DFT results

compound  symmetry  case  theory  remark  result  experiment
NbNiSi  P4/nmm  (100) surface, 3.5 Å film  PBEsol+DMFT  -  electronic heat capacity coefficient γ 8.931 mJ/(mol K²)  -
tetragonal FeRh2Si  I4/mmm  -  r2SCAN  -  energy above hull 51 meV/atom; cohesive energy 5.61 eV/atom; states at Fermi level 0.27 per eV per atom; unenhanced Sommerfeld coefficient 2.56 mJ/(mol K²); density 9.32 g/cm³  -
monoclinic Ge3HfO8  C2/m  -  r2SCAN  -  lowest optical phonon at the zone centre (negative if imaginary) 83.45 cm⁻¹; mean linear thermal expansion coefficient at 300 K 3.955 10⁻⁶/K; mean Grüneisen parameter at 300 K 0.985; heat capacity at constant pressure at 300 K 212.8 J/(mol K); entropy at 298.15 K 184.8 J/(mol K)  -
monoclinic In2Ba5O2  C2/m  -  r2SCAN+rVV10  -  energy above hull 61 meV/atom; cohesive energy 3.96 eV/atom; states at Fermi level 0.42 per eV per atom; unenhanced Sommerfeld coefficient 9.00 mJ/(mol K²); density 5.13 g/cm³  -
tetragonal Ti2GeAs3  P-4m2  -  PBEsol+DMFT  -  electronic heat capacity coefficient γ 5.484 mJ/(mol K²)  -
2H-vanadium ditelluride (VTe2)  P63/mmc  -  PBEsol+DMFT  -  electronic heat capacity coefficient γ 21.165 mJ/(mol K²)  -
tetragonal RuSrBa2Se6  I4/m  -  PBEsol+DMFT  -  electronic heat capacity coefficient γ 13.95 mJ/(mol K²)  -
GaSCl  Pmn21  -  r2SCAN+rVV10  -  vibrational entropy (50 K) 12.0 J/(mol K); vibrational entropy (100 K) 33.3 J/(mol K); vibrational entropy (200 K) 68.1 J/(mol K); vibrational entropy (298 K) 93.6 J/(mol K); vibrational entropy (600 K) 142.8 J/(mol K); vibrational entropy (1000 K) 180.3 J/(mol K)  -
rhombohedral Al4Co3  R-3m  -  PBEsol+DMFT  -  electronic heat capacity coefficient γ 18.690 mJ/(mol K²)  -
monoclinic Rh6Nb3Zr  P21/m  -  r2SCAN  -  energy above hull 35 meV/atom; cohesive energy 6.33 eV/atom; states at Fermi level 0.68 per eV per atom; unenhanced Sommerfeld coefficient 15.9 mJ/(mol K²); density 10.53 g/cm³  -
orthorhombic ZnMgBaS3  Cmcm  -  r2SCAN  -  isochoric heat capacity (50 K) 40.2 J/(mol K); isochoric heat capacity (100 K) 88.2 J/(mol K); isochoric heat capacity (200 K) 127.2 J/(mol K); isochoric heat capacity (298 K) 138.6 J/(mol K); isochoric heat capacity (600 K) 147.0 J/(mol K); isochoric heat capacity (1000 K) 148.8 J/(mol K)  -
orthorhombic Zn3Ag4Sc2  Fmmm  -  r2SCAN  -  energy above hull 0.0 meV/atom; cohesive energy 2.94 eV/atom; states at Fermi level 0.53 per eV per atom; unenhanced Sommerfeld coefficient 11.34 mJ/(mol K²); density 7.79 g/cm³  -
orthorhombic vanadium monosulfide (VS)  Pnma  (010) plane strained biaxially by -0.8%  PBEsol+DMFT  -  electronic heat capacity coefficient γ 7.098 mJ/(mol K²)  -
CaAg2Sn2  C2/m  -  r2SCAN  -  energy above hull 40 meV/atom; cohesive energy 3.17 eV/atom; states at Fermi level 0.34 per eV per atom; unenhanced Sommerfeld coefficient 4.00 mJ/(mol K²); density 6.69 g/cm³; formation energy with spin-orbit coupling -0.300 eV/atom  -
monoclinic KOH·4H2O  P21/c  -  r2SCAN+rVV10  -  vibrational entropy (50 K) 22 J/(mol K); vibrational entropy (100 K) 68 J/(mol K); vibrational entropy (200 K) 147 J/(mol K); vibrational entropy (298 K) 212 J/(mol K); vibrational entropy (600 K) 360 J/(mol K); vibrational entropy (1000 K) 495 J/(mol K)  -
tetragonal Al4GaAgS8  P-42m  -  r2SCAN  -  vibrational entropy (50 K) 38 J/(mol K); vibrational entropy (100 K) 111 J/(mol K); vibrational entropy (200 K) 253 J/(mol K); vibrational entropy (298 K) 364 J/(mol K); vibrational entropy (600 K) 588 J/(mol K); vibrational entropy (1000 K) 763 J/(mol K)  -
C49 titanium disilicide (TiSi2)  -  (100) plane strained biaxially by +2%  PBEsol+DMFT  -  electronic heat capacity coefficient γ 1.920 mJ/(mol K²)  unstrained TiSi2 (face-centred orthorhombic, Fddd): Sommerfeld coefficient 3.36 mJ/(mol K²) (single crystal, low-temperature heat capacity)
rhombohedral IrSrBa3O6  R-3c  -  r2SCAN  -  isochoric heat capacity (50 K) 60 J/(mol K); isochoric heat capacity (100 K) 128 J/(mol K); isochoric heat capacity (200 K) 206 J/(mol K); isochoric heat capacity (298 K) 238 J/(mol K); isochoric heat capacity (600 K) 264 J/(mol K); isochoric heat capacity (1000 K) 271 J/(mol K)  -
rhombohedral AuRh2NiSc4  R-3m  -  r2SCAN  -  energy above hull 49 meV/atom; cohesive energy 5.20 eV/atom; states at Fermi level 0.58 per eV per atom; unenhanced Sommerfeld coefficient 10.96 mJ/(mol K²); density 7.79 g/cm³; formation energy with spin-orbit coupling -0.829 eV/atom  -
SrRh4In2Ge4  I-42m  -  r2SCAN  -  energy above hull 3 meV/atom; cohesive energy 4.61 eV/atom; states at Fermi level 0.17 per eV per atom; unenhanced Sommerfeld coefficient 4.4 mJ/(mol K²); density 8.09 g/cm³  -
MnIrP  Pnma  -  r2SCAN  -  energy above hull 15 meV/atom; cohesive energy 5.19 eV/atom; states at Fermi level 0.41 per eV per atom; unenhanced Sommerfeld coefficient 2.88 mJ/(mol K²); density 11.21 g/cm³; formation energy with spin-orbit coupling -0.600 eV/atom  -
orthorhombic Ce4S3Cl  Cmmm  -  r2SCAN  -  energy above hull 17 meV/atom; cohesive energy 5.46 eV/atom; states at Fermi level 0.80 per eV per atom; unenhanced Sommerfeld coefficient 15.20 mJ/(mol K²); density 5.88 g/cm³  -
amorphous Ni53Fe17Co16B14  -  -  r2SCAN  a learned potential made the glass; some cells are partly ordered  vibrational entropy at 300 K 3.30 k_B per atom; zero-point energy 43.9 meV/atom  -
rhombohedral VMgBr6  R-3  under biaxial strain of +3% in the (0001) plane, other dimensions fixed  PBEsol+DMFT  -  electronic heat capacity coefficient γ 82.96 mJ/(mol K²)  -